With r2SCAN+rVV10, we obtain for KLiS [No. 129] a density of 2.04 g/cm³, an energy above competing phases of -51 meV/atom and a cohesive energy of 3.32 eV/atom.